formula	space group	method	remark	K/G	longitudinal sound velocity [km s⁻¹]	shear wave velocity [km s⁻¹]	average speed of sound [km s⁻¹]	Debye temperature θ_D [K]	minimum lattice thermal conductivity [W/m-K]
La2NiPdAs2	P-6m2	r2SCAN	metallic, and in good metals electrons carry most of the heat	2.44	4.52	2.33	2.61	279	0.66
ordered Ga0.875Al0.125P	F-43m	r2SCAN	-	1.54	6.48	3.82	4.23	462	1.1
ZrCuAl	P-62m	r2SCAN	metallic, and in good metals electrons carry most of the heat	1.69	6.23	3.58	3.98	465	1.2
C15H12F2O2	P-1	r2SCAN+rVV10	-	2.97	3.53	1.70	1.92	269	0.86
Ba2PdAuSb2	P-6m2	r2SCAN+rVV10	metallic, and in good metals electrons carry most of the heat	2.06	3.51	1.91	2.13	203	0.42
AuSnPSe3	P-1	r2SCAN+rVV10	-	1.71	2.37	1.36	1.51	151	0.32
Ga8As7P	F-43m	r2SCAN	-	1.52	5.20	3.08	3.41	360	0.80
Sc6MnAl2	P-62m	r2SCAN	metallic, and in good metals electrons carry most of the heat	1.94	5.91	3.27	3.64	389	0.89
Sc4ZrAl	Cmmm	r2SCAN	metallic, and in good metals electrons carry most of the heat	1.70	5.71	3.27	3.64	383	0.86
LaCoSi	P21/c	r2SCAN	metallic, and in good metals electrons carry most of the heat	2.55	4.27	2.17	2.43	268	0.66
BaLaPd2Zn2	P-3m1	r2SCAN	metallic, and in good metals electrons carry most of the heat	5.27	3.21	1.25	1.41	145	0.37
β-lithium orthotantalate	-	r2SCAN	-	1.57	5.63	3.31	3.67	519	1.5
La4FeSn8	Pmm2	r2SCAN	metallic, and in good metals electrons carry most of the heat	1.65	3.78	2.19	2.43	237	0.49
ScFeAl	Amm2	r2SCAN	metallic, and in good metals electrons carry most of the heat	1.48	6.69	3.99	4.42	520	1.3
La2Pd6BAs	R-3m	r2SCAN	metallic, and in good metals electrons carry most of the heat	3.10	4.41	2.09	2.36	265	0.68
NaBeSb	P63/mmc	r2SCAN	-	1.36	4.46	2.72	3.00	313	0.68
YCoGa3	Pm-3m	r2SCAN	metallic, and in good metals electrons carry most of the heat	1.60	4.99	2.91	3.23	377	0.92
Sr5MgGa4	P4/mmm	r2SCAN	metallic, and in good metals electrons carry most of the heat	1.42	3.80	2.29	2.53	241	0.48
YRhIn5	P4/mmm	r2SCAN	metallic, and in good metals electrons carry most of the heat	2.00	4.07	2.23	2.48	261	0.59
BaCu6As2	P4/mmm	r2SCAN	metallic, and in good metals electrons carry most of the heat	2.78	3.93	1.94	2.18	253	0.66
BaY2Te4	Pnma	r2SCAN+rVV10	-	1.95	3.66	2.02	2.25	204	0.40
Ti5O9	P-1	r2SCAN+U	-	2.12	8.47	4.56	5.09	688	2.0
TaNbCrRu	F-43m	r2SCAN	metallic, and in good metals electrons carry most of the heat	2.34	5.79	3.02	3.38	406	1.1
KBaB5O9	P21/c	r2SCAN	-	1.58	4.61	2.70	2.99	383	1.0
Ba2ZnSi3	Fmmm	r2SCAN	metallic, and in good metals electrons carry most of the heat	1.29	5.04	3.11	3.43	345	0.72
Sr2RhPt3Zn4	P-4m2	r2SCAN	metallic, and in good metals electrons carry most of the heat	3.36	3.78	1.74	1.96	218	0.56
SrAl2Ge2O8	P-3	r2SCAN	-	2.44	6.24	3.21	3.59	438	1.2
Cs2Bi2MnS5	Pnma	r2SCAN+rVV10	-	1.87	3.37	1.88	2.10	201	0.41
ZnMnWO6	P42nm	r2SCAN+U	-	2.20	6.91	3.68	4.11	561	1.7
CrCoP2	P21/m	r2SCAN	metallic, and in good metals electrons carry most of the heat	1.43	6.61	3.98	4.40	558	1.5
skutterudite Co2Ge3S3	-	r2SCAN	-	1.30	6.56	4.04	4.46	527	1.3
BaNiPtAl5	Imm2	r2SCAN	metallic, and in good metals electrons carry most of the heat	1.39	5.09	3.08	3.41	379	0.87